DFT results

r2SCAN run on NaK3ZrSe2S2 [No. 35] (remark: doubtful) finished: m_h* (harmonic average over directions) = 4.297 mₑ